Computed values

r2SCAN with HSE06 band edges run on Mg2TaN3 (space group C2/m, No. 12), tantalum-on-magnesium antisite defect, site 2d at 0 0.5 0.5, in the growth that favours it most (remark: further charges may be stable) finished: formation energy for E_F in the middle of the band gap = -1.86 eV